r2SCAN meta-GGA gives Ni₂PdTa (Pmmn) a density of 12.77 g/cm³, a mean distance to the nearest neighbour of 2.587 Å, a lattice constant a of 4.350 Å, a lattice constant b of 5.307 Å, a lattice constant c of 4.560 Å and a mean distance from the Ni site to its 12 nearest neighbours of 2.645 Å. r2SCAN+rVV10 predicts that ScS (P63/mmc) has a density of 3.58 g/cm³, a cohesive energy of 5.75 eV/atom and a states at Fermi level of 0.538 per eV per atom. Experiment gives ScS (NaCl type, Fm-3m) a density of 3.66 g/cm³ (298 K). r2SCAN meta-GGA predicts that murchisite (Cr₅S₆) has a density of 4.11 g/cm³, an energy above competing phases of -2 meV/atom, a cohesive energy of 4.17 eV/atom and a states at Fermi level of 0.49 per eV per atom. As measured, it has a density of 4.261 g/cm³ (x-ray). r2SCAN+U gives Al₂La₃MoO₉ (P3̄m1) a density of 6.74 g/cm³.